DFT results

Compound	Symmetry	System	Functional	Remark	Result
monoclinic ZrO2	P21/c	Nb on Zr's site next to Sr on Zr's site	HSE06	the host may rearrange around Sr_Zr(0)	binding energy (positive if they attract) (between neutral defects) 2.75 eV
monoclinic HfO2	P21/c	N on O's site next to interstitial Cu	r2SCAN	N_O–Cu_i(+5) may not be converged; the host may rearrange around N_O(+3)	binding energy (positive if they attract) (N_O(+3) + Cu_i(+2) → N_O–Cu_i(+5)) -0.96 eV
β-gallium oxide	C2/m	Ge–vacancy defect pair ($\mathrm{Ge_{Ga}}$–$\mathrm{V_{Ga}}$)	r2SCAN	the host may rearrange around Ge_Ga–v_Ga(+1); v_Ga can rearrange into a lower defect	binding energy (positive if they attract) (Ge_Ga(+1) + v_Ga(0) → Ge_Ga–v_Ga(+1)) 0.20 eV
4H-silicon carbide	P6$_3$mc	vacancy–vacancy defect pair ($\mathrm{V_{C}}$–$\mathrm{V_{C}}$)	HSE06	-	binding energy (positive if they attract) (v_C(-1) + v_C(-1) → v_C–v_C(-2)) 1.93 eV
alpha-quartz GeO2	P3121	Y on Ge's site next to interstitial H	HSE06	Y_Ge can rearrange into a lower defect; the host may rearrange around H_i(-1)	binding energy (positive if they attract) (Fermi level at the conduction band's bottom) 0.19 eV
gallium nitride	-	Al–Be defect pair ($\mathrm{Al_{Ga}}$–$\mathrm{Be_{i}}$)	HSE06	-	binding energy (positive if they attract) (Fermi level at the valence band's top) 0.01 eV; binding energy (positive if they attract) (Fermi level at mid-gap) 0.01 eV; binding energy (positive if they attract) (Fermi level at the conduction band's bottom) 0.01 eV; binding energy (positive if they attract) (between neutral defects) 0.01 eV